We ran r2SCAN-L on Sr2HfTiSe6 [P4mm] (at 1.5 GPa) and found that its N(E) within ~0.2 eV of E_F is 0.151 states/eV per atom. We ran PBEsol on V2W [I4/mmm] (on the lattice of Nb2W) and found that its N(E) within ~0.2 eV of E_F is 1.466 states/eV per atom, its Fermi velocity averaged over the Fermi surface is 3.077 10⁵ m/s, its isotropically averaged Drude plasma energy is 5.279 eV, its in-plane Drude plasma frequency is 5.716 eV, its c-axis unscreened plasma energy is 4.273 eV and its orientation-averaged ρλ product is 6.665 10⁻¹⁶ Ω m². When a (001)-cut slab of Pt2Ta (about 8 Å thick ({11-20} on the underlying hexagonal axes)) is calculated with r2SCAN, the N(E) within ~0.2 eV of E_F is 0.467 states/eV per atom. When Ta2MoGe2Si4 [C2] (at 6 GPa) is calculated with r2SCAN, the N(E) within ~0.2 eV of E_F is 0.289 states/eV per atom.